Calculated properties

CaSc<sub>2</sub>Te<sub>4</sub> (P2/m, No. 10) by r2SCAN+rVV10 → distance between the nearest scandium and tellurium atoms 2.87 angstrom, distance between the nearest calcium and tellurium atoms 3.09 angstrom
Cs<sub>4</sub>Au<sub>2</sub>O (C2/m, No. 12) by r²SCAN → distance between the nearest cesium and oxygen atoms 2.85 angstrom, distance between the nearest cesium and gold atoms 3.65 angstrom
Ca<sub>3</sub>Zn<sub>2</sub>Ge<sub>4</sub> (C2/m, No. 12) by r²SCAN → distance between the nearest zinc and germanium atoms 2.52 angstrom, distance between the nearest calcium and germanium atoms 2.96 angstrom
Li<sub>2</sub>ZnI<sub>3</sub>Br (Pmn2<sub>1</sub>, No. 31) by r2SCAN+rVV10 → distance between the nearest zinc and bromine atoms 2.44 angstrom, distance between the nearest lithium and bromine atoms 2.51 angstrom, distance between the nearest zinc and iodine atoms 2.61 angstrom
RaBiO2Br (Cmcm) by r2SCAN+rVV10 → distance between the nearest bismuth and oxygen atoms 2.20 angstrom, distance between the nearest radium and oxygen atoms 2.74 angstrom, distance between the nearest radium and bromine atoms 3.42 angstrom
Cs3LaNp2Te6 (C2/m) by r2SCAN+rVV10 → distance between the nearest neptunium and tellurium atoms 3.19 angstrom, distance between the nearest lanthanum and tellurium atoms 3.24 angstrom, distance between the nearest cesium and tellurium atoms 3.78 angstrom
Ba<sub>8</sub>Pd<sub>2</sub>Pt (C2/m, No. 12) by r²SCAN → distance between the nearest barium and platinum atoms 3.09 angstrom, distance between the nearest barium and palladium atoms 3.14 angstrom
La5Si3P (P63/mcm) by r²SCAN → distance between the nearest lanthanum and phosphorus atoms 2.89 angstrom, distance between the nearest lanthanum and silicon atoms 3.19 angstrom
AgCu<sub>3</sub>F<sub>7</sub> (C2/m, No. 12) by r2SCAN+U → distance between the nearest copper and fluorine atoms 1.91 angstrom, distance between the nearest silver and fluorine atoms 2.41 angstrom
WAlGe (F222, No. 22) by r²SCAN → distance between the nearest aluminum and germanium atoms 2.59 angstrom, distance between the nearest tungsten and aluminum atoms 2.62 angstrom, distance between the nearest tungsten and germanium atoms 2.63 angstrom
YZr<sub>2</sub>Co<sub>3</sub> (P4/mmm, No. 123) by r²SCAN → distance between the nearest zirconium and cobalt atoms 2.71 angstrom, distance between the nearest yttrium and cobalt atoms 2.98 angstrom
Cs<sub>2</sub>La<sub>2</sub>Te<sub>3</sub>S (P3m1, No. 156) by r2SCAN+rVV10 → distance between the nearest lanthanum and sulfur atoms 2.98 angstrom, distance between the nearest lanthanum and tellurium atoms 3.22 angstrom, distance between the nearest cesium and sulfur atoms 3.62 angstrom, distance between the nearest cesium and tellurium atoms 3.77 angstrom
CsMgCl3·6H2O (C2/c) by r²SCAN → distance between the nearest oxygen and hydrogen atoms 0.97 angstrom, distance between the nearest magnesium and oxygen atoms 2.06 angstrom, distance between the nearest hydrogen and chlorine atoms 2.19 angstrom, distance between the nearest cesium and chlorine atoms 3.37 angstrom
AuSeO<sub>3</sub> (P-1, No. 2) by r2SCAN+rVV10 → distance between the nearest selenium and oxygen atoms 1.68 angstrom, distance between the nearest gold and oxygen atoms 1.99 angstrom
Ba<sub>2</sub>CaSb<sub>2</sub> (P2<sub>1</sub>/c, No. 14) by r2SCAN+rVV10 → distance between the nearest calcium and antimony atoms 3.04 angstrom, distance between the nearest barium and antimony atoms 3.48 angstrom
LiYbW<sub>2</sub>O<sub>8</sub> (P2/c, No. 13) by r²SCAN → distance between the nearest tungsten and oxygen atoms 1.78 angstrom, distance between the nearest lithium and oxygen atoms 2.03 angstrom, distance between the nearest ytterbium and oxygen atoms 2.19 angstrom